- GaYOSe2 (space group P4/nmm): DFT (PBEsol) hole eff. mass (directional harmonic avg.) 0.416 m_e